In2O3 (indium oxide), diffusion of interstitial Ge, bixbyite, q=+2 by CCSD(T) embedded in RPA+ (remark: this method missed its lab check) → activation energy for 3D migration 0.88 eV
TiNiSi-type CoMnSi, +1% uniaxial deformation along [010] by PBEsol+DMFT → theoretical bandgap 0.00 eV
Al4MnZnSe8 (space group C2, no. 5) by r2SCAN → heat capacity per unit mass at constant volume and 298 K 0.370 J/(g K)
Ga4Ti2Ho (space group I4/mmm, no. 139) by r2SCAN → average on-site plus induced spin moment μs per Ti 0.89 Bohr magnetons